Calculated properties

r2SCAN+rVV10 predicts that BaPt2Cu2Au (space group Cccm) has a volume of the conventional unit cell (Z = 4) of 446.7 Å³.